Pd5Au2 (space group C2/c) | r²SCAN | D(E_F): 1.11 per eV per atom
LaCo8P5 (space group Pmmn) | r²SCAN | D(E_F): 0.41 per eV per atom
Nb4Mn2In5 (space group P2/m) | r²SCAN | D(E_F): 0.43 per eV per atom
Ca6RhAg5 (space group Cmmm) | r²SCAN | D(E_F): 0.58 per eV per atom
YAu2Si2 (space group I4/mmm) | r²SCAN | D(E_F): 0.23 per eV per atom
Mg2AgZnGa (space group P21/m) | r²SCAN | D(E_F): 0.26 per eV per atom
Ca5Au2In (space group I4/mcm) | r²SCAN | D(E_F): 0.54 per eV per atom
CrPd6Au3 (space group P21/m) | r²SCAN | D(E_F): 0.88 per eV per atom
Y3Mg3Rh2Al (space group P-62m) | r²SCAN | D(E_F): 0.60 per eV per atom
Sr2Ca2Pt3 (space group R-3m) | r²SCAN | D(E_F): 0.29 per eV per atom
TaFe3 (space group Fm-3m) | r²SCAN | D(E_F): 0.58 per eV per atom
BaTi2P2O (space group P4/mmm) | r²SCAN | D(E_F): 0.22 per eV per atom